formula, symmetry, method, result
Cs2CoO3, Cmcm, r2SCAN+U, density ρ 4.61 g/cm3
(C₆O₂Cl₄)(Cl₂), P2₁/c, r2SCAN+D4, density ρ 2.06 g/cm3; formation energy with respect to competing phases 221 meV atom⁻¹